crystal, space group, method, calculated band gap [eV]
Zn4SSeTe2, I-42m, PBEsol+D3(BJ)+U, 1.21